Calculated properties

## K2Ta2MoTeO12 (C2, #5)
HSE06 hybrid DFT results
mean atomic volume: 15.2 Å3/atom

## K2BaI4 (C2/m, #12)
r²SCAN+rVV10 results
mean atomic volume: 48.9 Å3/atom